DFT results

KNa2CuBr4 (space group Cmcm) by r2SCAN+rVV10 -> mean Bader charge (K) 0.85 e, mean Bader charge (Na) 0.87 e, mean Bader charge (Cu) 0.50 e, mean Bader charge (Br) -0.77 e
ordered Mg0.125Zn0.875Se (space group F-43m), substitutional hafnium on the magnesium site (Hf_Mg) by DD-RSH-CAM (remark: further charges may be stable) -> transition level above valence band (+2/+1) 1.96 eV, transition level below conduction band (+2/+1) 1.20 eV
cubic K2Pt (110) on a bixbyite Gd2O3 (110) substrate by r2SCAN+rVV10 with HSE06 band edges (remark: 4f levels left out) -> valence offset (film less substrate) 2.01 eV, conduction offset (film less substrate) -1.55 eV
Ti2CdSe4 (space group C2/m) by PBEsol+DMFT at 600 K with a fixed double counting -> magnetic ions' share of the states at the poorer edge of the gap by DMFT, taken as 0 if there is no gap or a wide band sets it 0.00 %
Mn3Ge (space group Pmmn) by DFT (r2SCAN) -> mean interband ε2 from 800 to 2500 nm 28
InIrRuTi (space group F-43m) by DFT (r2SCAN) -> nearest neighbours (Ru–In) 2.72 Å, nearest neighbours (Ti–Ir) 2.72 Å, nearest neighbours (Ti–Ru) 2.72 Å
RuNi (space group Pm-3m), in the NiFe lattice by DFT (LDA) -> density of states within about 0.2 eV of the Fermi level 0.932 states/eV per atom, mean Fermi velocity 4.948 10⁵ m/s, largest spin moment on one atom 0.000 μB
mertieite-II (Pd8Sb3) by DFT (r2SCAN) -> calculated band gap with spin-orbit coupling 0.00 eV
AgCuGa2O4 (space group P-6m2) by HSE06 + SOC -> undoped Seebeck coefficient with scattering by density of states (900 K) -892 μV/K
FeSO3 (space group R-3), 300 K by r2SCAN+U -> frequency below which heat is carried (50%) 54 cm-1, frequency below which heat is carried (90%) 144 cm-1
FeTi4N2 (space group Cmcm) by DFT (r2SCAN) -> plasma frequency 2.97 eV, rms Fermi velocity 3.01 ×10⁵ m/s, resistivity times mean free path 17.7 ×10⁻¹⁶ Ω m², lowest plasma frequency 2.46 eV, highest plasma frequency 3.61 eV, resistivity times mean free path along best axis 12.3 ×10⁻¹⁶ Ω m²
Ag7Co9 (space group P3m1) by EAM (force field) -> elastic constant C44 42.33 GPa, Poisson's ratio (Hill average) 0.350
Rh4ZrHf2Si4 (space group Immm) by DFT (r2SCAN) -> states at Fermi level with spin-orbit coupling 0.47 per eV per atom, cohesive energy with spin-orbit coupling 6.28 eV/atom
amorphous BeSiO3/SiGe interface by dielectric-dependent PBE0 (remark: a learned potential made the glass; this method failed its lab check) -> calculated insulator gap 8.983 eV
Ta2CeSr2N6 (space group I4/mmm) by DFT (r2SCAN) -> field gradient Vzz (Ta) 27.2 ×10²¹ V/m², field gradient's asymmetry (Ta) 0.00, quadrupole coupling size (Ta) 2086 MHz, highest NQR line (Ta) 447 MHz
SnVFe2 (space group Fm-3m) by vdW-DF-cx -> formation energy -0.1 eV/atom
Ir2CoSc3 (space group Cmmm) by DFT (r2SCAN) -> sizes of spin moments (with spin-orbit coupling, Sc) 0.16 μB, sizes of spin moments (with spin-orbit coupling, Co) 1.28 μB, net spin moment (with spin-orbit coupling) 0.22 μB per formula unit
Ta2Ru3Al (space group P4/mmm), (101) surface, 11.8 Å film by MACE-MPA-0 (machine-learned potential) -> surface energy 2.7 J/m2
cassiterite (SnO2), hydrogen-zinc pair (H_i–Zn_Sn) by PBE0 -> transition level above valence band (0/-1) 1.38 eV
Cd2Na14O9 (space group P-3) by DFT (r2SCAN) -> hole mass (in the ab plane) 25 m_e, hole mass (along c) 34 m_e
TiY3Li3S8 (space group R-3m) by r2SCAN + SOC -> valence spin splitting 0.00 meV, valence spin splitting coefficient α 0.00 eV Å, conduction spin splitting 0.00 meV, conduction spin splitting coefficient α 0.00 eV Å
Cu3SrBaO5 (space group Amm2), under biaxial strain of -3% in the (001) plane by DFT-PBEsol -> density of states within about 0.2 eV of the Fermi level 0.311 states/eV per atom, energy relative to the unstrained cell 12.58 meV/atom, mean in-plane stress, positive in tension -4.769 GPa
CsAgCuCl4 (space group P21/m) by hybrid DFT (HSE06) -> sizes of the largest moments within atomic spheres (Cu) 0.66 μB
CsRbYb2Bi2 (space group P4mm) by r2SCAN+rVV10 -> volume 43 Å³/atom
Cr2MnAsO8 (space group Cmmm) by r2SCAN+U -> nearest neighbours (As–O) 1.83 Å, nearest neighbours (Mn–O) 1.87 Å, nearest neighbours (Cr–O) 1.89 Å
HgPd6Pt (space group P4/mmm) by PET-OMat-S (machine-learned potential) -> elastic constant C44 58.19 GPa, Poisson's ratio (Hill average) 0.385, longitudinal speed of sound in a polycrystal 3.950 km/s, transverse speed of sound in a polycrystal 1.706 km/s, elastic Debye temperature 227.9 K
Mg3Ir3Ga2 (space group Immm) by DFT (r2SCAN) -> field gradient Vzz (Ga) -5.78 ×10²¹ V/m², field gradient's asymmetry (Ga) 0.19, quadrupole coupling size (Ga) 23.9 MHz, highest NQR line (Ga) 12.0 MHz
PdIr5 (space group P-3m1), (10-10) slab, 7.0 Å thin film by DFT-PBEsol -> work function 5.3 eV
Rh2SrSi (space group P6_3/mmc) by DFT (r2SCAN) -> states at the Fermi level per eV per atom of its element (Sr 4d) 0.24, states at the Fermi level per eV per atom of its element (Rh 4d) 0.43, states at the Fermi level per eV per atom of its element (Si 3p) 0.40
La3Sr8BaO12 (space group P4/mmm) by DFT (r2SCAN) -> least plasma energy over polarisations 3.25 eV, ratio of the second-greatest to the greatest of the three principal plasma energies 1, share of sunlight that a flat surface absorbs 57 %, transmittance of daylight through a film 200 nm thick 11 %, plasmonic quality −ε1/ε2 at 555 nm 0.00, reflectance at 555 nm 7 %
CaNiSi3 (space group I4mm) by DFT (r2SCAN) -> states at the Fermi level 0.27 per eV per atom
Cr2La2RaO7 (space group I4/mmm) by r2SCAN+U -> sizes of spin moments (with spin-orbit coupling, Cr) 2.38 μB